Calculated properties

According to r2SCAN meta-GGA, YTiAu$_2$Ge$_2$ in No. 156 has a unit cell volume of 114.2 Å³ and a number of atoms in the cell of 6.

At the rVV10 level, BiSbS$_2$Br$_2$ in No. 2 shows a cell volume (12 atoms) of 338.6 Å³.

At the r2SCAN meta-GGA level, BeCu$_2$SiSe$_4$ in No. 25 shows a volume of the unit cell of 158.7 Å³ and a number of formula units Z of 1.

According to PET-OMat-S (machine-learned potential), AuNiS$_2$ in No. 13 has a conventional cell volume of 138.9 Å³, a number of formula units Z of 2 and a volume per atom of 17.36 Å³.

At the HSE06 hybrid DFT level, MoNi3 in Pmmn shows a cell volume (Z = 2) of 91.41 Å³.

According to EAM (force field), TiAl in I41/amd (remark: doubtful: it relaxed to a cell whose proportions differ from the given one's by over 8%) has a volume of the unit cell of 139.5 Å³ and a number of formula units Z of 4.

According to WC, Ba$_2$CdH$_6$ in No. 139 has a volume of the unit cell of 255.4 Å³ and a number of formula units Z of 2.

At the r2SCAN meta-GGA level, Ti$_4$AlSnC$_2$ in No. 187 shows a unit cell volume of 115.0 Å³ and a number of atoms in the cell of 8.

According to r2SCAN+U, VO$_2$ in No. 14 has a unit cell volume of 247.0 Å³, a number of formula units Z of 8 and a volume per atom of 10.29 Å³.

At the GGA-PBEsol level, VCu5 in Cmmm shows a unit-cell volume (Z = 2) of 143.7 Å³ and a volume per atom of 11.98 Å³.

According to r2SCAN0, MgCo3Mn6O16 in P3m1 (remark: not the ground state) has a conventional cell volume (Z = 1) of 260.5 Å³.

At the GGA-PBEsol level, IrGeSe in No. 4 shows a conventional cell volume of 213.0 Å³ and a number of atoms in the cell of 12.

According to r2SCAN+rVV10, Zn$_2$BeO$_3$ in No. 44 has a volume of the conventional unit cell of 118.3 Å³ and a number of atoms in the cell of 12.

According to GGA-PBEsol, ZrGeO$_4$ in No. 125 has a volume of the conventional unit cell of 123.1 Å³, a number of formula units Z of 2 and a volume per atom of 10.26 Å³.

According to DFT-LDA, Zr$_2$CSe MAX phase has a unit cell volume (8 atoms) of 125.2 Å³.

According to SevenNet-l3i5 (machine-learned potential), Co$_2$PdFe$_9$ in No. 123 has a unit cell volume of 143.9 Å³ and a number of atoms in the cell of 12.